DFT results

compound	symmetry	system	functional	result
Cu2GaAlO4	P-3m1	(10-10) surface, ending in CuO2 over GaAl, from the bulk band edges	HSE06	surface ionization energy 6.0 eV
triclinic C<sub>10</sub>H<sub>15</sub>N<sub>3</sub>OS	P-1, no. 2	-	r²SCAN+rVV10 shifted to the HSE06 gap	onset of direct absorption at 1 per μm 4.20 eV; calculated onset above band gap 0.09 eV; onset of direct absorption at 10 per μm 4.34 eV; direct absorption at 589 nm 0.00 per μm; efficiency of an ideal solar cell 0.5 μm thick by direct absorption 0.0 %
monoclinic Ti<sub>2</sub>N<sub>2</sub>O	C2/m, no. 12	-	MACE-MPA-0 (machine-learned potential)	formation energy -2.0 eV/atom
Ca2GaGeP	P21/m	-	HSE06+SOC	undoped Seebeck coefficient with scattering by density of states (300 K) 561 μV/K; undoped Seebeck coefficient with scattering by density of states (600 K) 301 μV/K; undoped Seebeck coefficient with scattering by density of states (900 K) 210 μV/K